- tetragonal spinel FeMn2O4: r²SCAN+U field gradient Vzz (O) -2.69 ×10²¹ V/m², field gradient's asymmetry (O) 0.20, quadrupole coupling size (O) 1.66 MHz, highest NQR line (O) 0.495 MHz
- Co3Fe2 (I4/mmm): r2SCAN largest atomic moment 3.03 μB, magnetisation 2.34 T, size of the spin polarisation at Fermi level 38 %, lead of parallel spins over the best other order 137 meV per magnetic atom
- Np2RbCs3Te6 (C2/m): r²SCAN+rVV10 cohesive energy 3.58 eV/atom, density 5.57 g/cm³, formation energy with spin-orbit coupling -1.239 eV/atom
- Rh7Hf4Si6 (Im-3m): r2SCAN interband ε2 (0.5 eV) 0.61, interband ε2 (0.75 eV) 2.7, interband ε2 (1 eV) 19, interband ε2 (1.25 eV) 20, interband ε2 (1.5 eV) 19, interband ε2 (2 eV) 32
- CeSi3N5 (P212121): r²SCAN shifted to the HSE06 gap refractive index at long wavelengths 2.00, electronic permittivity 3.98, refractive index at 589 nm 2.02, birefringence at long wavelengths 0.008, birefringence at 589 nm 0.008, Abbe number 56
- AgSnAsTe3 (P21/m), electrons: HSE06 with spin–orbit coupling Seebeck coefficient at 900 K (doping 1e+18 per cm³) -142 μV/K, Seebeck coefficient at 900 K (doping 1e+19 per cm³) -287 μV/K, Seebeck coefficient at 900 K (doping 1e+20 per cm³) -266 μV/K, Seebeck coefficient at 900 K (doping 1e+21 per cm³) -105 μV/K
- LiSb3O4Cl2 (Amm2), (100) in-plane biaxial strain of +2%: PBE0 lowest optical phonon at the zone centre (negative if imaginary) 60.37 cm⁻¹
- In3Sc4N7 (R3m), -4.5% [0001] uniaxial strain, lateral dimensions fixed: PBEsol calculated band gap 0.83 eV